formula	space group	theory	vibrational entropy at 50 K [J/(mol K)]	vibrational entropy at 100 K [J/(mol K)]	vibrational entropy at 200 K [J/(mol K)]	vibrational entropy at 298 K [J/(mol K)]	vibrational entropy at 600 K [J/(mol K)]	vibrational entropy at 1000 K [J/(mol K)]
TiSnO3	P21/m	r²SCAN+rVV10	11.5	33.5	76.5	112.0	187.5	248.5